First-principles data

Crystal, Space group, System, Method, E_form at the VBM (q = +1) [eV], E_form at the VBM (q = 0) [eV], E_form at the VBM (q = -1) [eV]
CdCu₂GeTeS₃, Cm, "indium-for-cadmium substitution, optimal growth conditions for forming the defect", r²SCAN with HSE06 band edges, -0.24, 0.95, 2.48